Computed values

## tetragonal Ga2Ru2Th [I4/mmm, tetragonal]
PET-OMat-S (machine-learned potential) results
unit cell volume: 185.9 Å³
number of atoms in the cell: 10

## Pt2Sb [P4/nmm]
SevenNet-l3i5 (machine-learned potential) results
unit-cell volume: 112.5 Å³
number of formula units Z: 2